Simulation summary

[SevenNet-0 (machine-learned potential)] BaPbSn2O6 in P4/mmm: unit-cell volume = 143.8 Å³, number of formula units Z = 1
[revTPSS] LaZnSi in P4/nmm: unit-cell volume = 130.7 Å³, number of atoms in the cell = 6
[r²SCAN+rVV10] rock salt mercury(II) sulfide: unit-cell volume = 166.6 Å³, number of atoms in the cell = 8
[r2SCAN] Y3MgAl2 in P4/mmm: unit-cell volume (6 atoms) = 148.1 Å³, volume per atom = 24.68 Å³
[PBEsol] AgInSn in R3m: unit-cell volume (hexagonal axes) = 203.8 Å³, number of formula units Z = 3
[PBEsol] ordered AlP0.5Sb0.5 in Pmn21: unit-cell volume = 195.6 Å³, number of atoms in the cell = 8
[MEAM (force field)] PtCu6 in R-3m: unit-cell volume (hexagonal axes) = 262.7 Å³, number of formula units Z = 3
[vdW-DF-C09] Hf3ZrO in Pm-3m: unit-cell volume = 89.34 Å³, number of atoms in the cell = 5
[PET-OMat-S (machine-learned potential)] W2Ru5Co in Amm2: unit-cell volume = 222.0 Å³, number of atoms in the cell = 16
[r²SCAN+rVV10] Rb2Li2ThTe4 in C2/m: unit-cell volume (Z = 2) = 615.8 Å³, volume per atom = 34.21 Å³
[r²SCAN+rVV10] Ag2Mg3I8 in C2/m: unit-cell volume = 879.6 Å³, number of formula units Z = 2
[r²SCAN+rVV10] alpha-LiMgP: unit-cell volume = 213.5 Å³, number of atoms in the cell = 12
[r2SCAN] Ra2DyBiO6 in Fm-3m: unit-cell volume = 654.8 Å³, number of atoms in the cell = 40
[r2SCAN] KNi4O8 in R-3m: unit-cell volume (hexagonal axes) = 529.6 Å³, number of formula units Z = 3
[PBEsol] Hf2AuAg in Pmma: unit-cell volume = 149.7 Å³, number of atoms in the cell = 8
[PBEsol] TiV3ZnAlC2 in Cm: unit-cell volume = 385.4 Å³, number of atoms in the cell = 32
[PBE] lutecium (Lu) in P63/mmc: unit-cell volume = 58.20 Å³, number of atoms in the cell = 2, volume per atom = 29.10 Å³
[PET-OMAD-S (machine-learned potential)] Ga5Al2P3Sb4 in R3m: unit-cell volume (hexagonal axes) = 1042 Å³, number of atoms in the cell = 42, volume per atom = 24.82 Å³
[SCAN] tungsten digermanide (WGe2) in P6222: unit-cell volume = 133.2 Å³, number of formula units Z = 3
[PET-OMat-S (machine-learned potential)] Li2Ga2AlSn in Cm: unit-cell volume = 474.3 Å³, number of formula units Z = 4, volume per atom = 19.76 Å³
[MACE-MPA-0+D3(BJ) (machine-learned potential)] As3SeS2Cl3 in R3: unit-cell volume (hexagonal axes) = 677.9 Å³, number of atoms in the cell = 27
[PBEsol] Mo3Ru2 in R-3m: unit-cell volume (hexagonal axes) = 220.9 Å³, number of atoms in the cell = 15, volume per atom = 14.72 Å³
[r2SCAN] BiTaO4 in P2/c: unit-cell volume (Z = 2) = 159.9 Å³
[r2SCAN] Y4Pt3Ga in Pmm2: unit-cell volume (Z = 1) = 179.9 Å³